crystal & space group & theory & volume of the unit cell (Z = 2) [Å³] \\
\hline
Nb2S & P4/nmm & r2SCAN & 105.9 \\